DFT results

Y6BiAs3S2 (space group C2/m); r2SCAN; interband ε2 (0.5 eV) 8.9; interband ε2 (0.75 eV) 2.5; interband ε2 (1 eV) 2.3; interband ε2 (1.25 eV) 2.0; interband ε2 (1.5 eV) 2.9; interband ε2 (2 eV) 4.4